DFT results

tetragonal La₂PtCu₃Ge₄ (lanthanum platinum copper germanide) (P-4m2, No. 115) by DFT (r2SCAN) -> elastic constant (C11) 162 GPa, elastic constant (C12) 68.3 GPa, elastic constant (C13) 88.2 GPa, elastic constant (C33) 161 GPa, elastic constant (C44) 55.8 GPa, elastic constant (C66) 41.2 GPa
tetragonal intermetallic RhPd₄Al₅ (P4/mmm, No. 123) by DFT (r2SCAN) (remark: metallic, and in good metals electrons carry most of the heat) -> bulk over shear modulus 3.12, longitudinal sound speed 5.70 km/s, transverse sound speed 2.70 km/s, mean sound speed 3.04 km/s, Debye temperature 375 K, minimum lattice thermal conductivity 1.1 W/(m K)
rhombohedral Sc₂PbTiO₆ (scandium lead titanium oxide) (R3, No. 146) by DFT (r2SCAN) -> electron effective mass 3.18 electron masses
tetragonal TaV₂AuN (tantalum vanadium gold nitride) (P4/mmm, No. 123) by DFT (r2SCAN) -> Curie Weiss temperature -439 K
monoclinic C₈Si₆TaV (Pm, No. 6), +3% strain applied along the [100] axis by LAK -> magnetic moment 0.1 μB per atom
tetragonal AgAlGeO₄ (I-4, No. 82), +1.2% isotropic strain within the (001) plane by HLE17 (remark: doubtful) -> hole mass (harmonic mean over directions) 4.501 m_e
cubic intermetallic MgSc₂Zn (Fm-3m, No. 225) by DFT (r2SCAN) -> calculated band gap 0.0 eV
double perovskite O₆Sr₂TaY, yttrium-site praseodymium (Pr_Y), at the chemical potential limit most favorable to the defect by r2SCAN with HSE06 band edges (remark: further charges may be stable) -> formation energy with Fermi level at valence band top (charge 0) 0.19 eV
MoSe₂(0001) (P6₃/mmc)/TiO₂(110) (P4₂/mnm) by r2SCAN+rVV10 with HSE06 band edges -> valence offset (film less substrate) 2.51 eV, conduction offset (film less substrate) 0.538 eV
triclinic MoO₃ (molybdenum oxide) (P-1, No. 2) by DFT (r2SCAN) -> electron mass (at 6° from a) 0.47 m_e, electron mass (at 6° from the normal to the ac plane) 0.67 m_e, electron mass (along c) 28 m_e
cubic intermetallic Ti₂MoCo (Fm-3m, No. 225) by hybrid DFT (HSE06) -> calculated band gap 0.0 eV
monoclinic LiUNbO₆ (lithium uranium niobium oxide) (P2₁/c, No. 14) by DFT (r2SCAN) -> electron density of states mass 4.0 m_e, effective density of conduction states at 300 K 2e+20 per cm³, distance to the next conduction band 0.00 eV, hole mass 7.4 m_e, hole density of states mass 8.6 m_e, effective density of valence states at 300 K 6.3e+20 per cm³
orthorhombic LiNpO₈Sb₂ (Cmmm, No. 65) by r2SCAN+U -> magnetic moment 0.0 μB per atom
Ca2Sb2S5 (P21/c), La on Ca's site, site 4e at 0.33 0.23 0.17, in the growth that favours it most by r2SCAN+rVV10 with HSE06 band edges (remark: further charges may be stable) -> formation energy with Fermi level in mid gap 0.23 eV
orthorhombic intermetallic ScNiAl₂ (Cmcm, No. 63) by DFT (LDA) -> density of states within about 0.2 eV of the Fermi level 0.437 states/eV per atom
WF3 (C2/m), +0.8% biaxial strain in the (001) plane by r2SCAN+rVV10 -> lattice constant a 4.574 Å, lattice constant b 7.918 Å, lattice constant c 5.396 Å, density 8.537 g/cm³, mean distance to the nearest neighbour 2.057 Å, shortest distance from W to its first shell of neighbours 2.056 Å
orthorhombic intermetallic Hf₆NbIn₅ (Cmmm, No. 65) by DFT (r2SCAN) -> resistivity times mean free path along worst axis 24.8 ×10⁻¹⁶ Ω m²
rhombohedral NaErS₂ (sodium erbium sulfide) (R-3m, No. 166), hole transport by r2SCAN + spin-orbit coupling -> highest power factor over relaxation time (300 K) 13 ×10¹⁰ W/(m K² s), highest power factor over relaxation time (600 K) 36 ×10¹⁰ W/(m K² s), highest power factor over relaxation time (900 K) 57 ×10¹⁰ W/(m K² s)
Fr6Te2SeS (P3) by DFT (PBEsol) (remark: without LO-TO splitting) -> highest zone-center phonon 361 cm⁻¹
monoclinic BiInSe₃ (bismuth indium selenide) (P2₁/m, No. 11) by DFT (PBEsol) -> bulk modulus 34 GPa
monoclinic intermetallic Y₄HfZrZn₆ (C2/m, No. 12) by optB86b-vdW (remark: doubtful: it includes the strain energy of another functional's geometry) -> formation energy -0.3 eV per atom
monoclinic Au₃BiSe₄ (gold bismuth selenide) (C2/m, No. 12) by MS-B86bl (remark: doubtful: it includes the strain energy of another functional's geometry) -> formation energy 0.0 eV per atom
4H-NbSe2 (P-6m2), N substituting for Se (site 3 of 4), 1 in 24 by SevenNet-0 (machine-learned potential) (remark: doubtful: it includes the strain energy of another functional's geometry) -> substitution energy 0.5 eV
Tl2MgTe2 (Ibam) by r2SCAN+rVV10 -> distance to the next valence band 0.06 eV